Computed values

We ran DFT (r2SCAN) on RhSnTe [#14] and found that its formation energy is -0.53 eV per atom. We ran HSE06+BSE on C$_{7}$H$_{3}$AtN$_{4}$ [#4] (external pressure of 1.5 GPa) and found that its binding energy of the lowest direct exciton is 0.680 eV.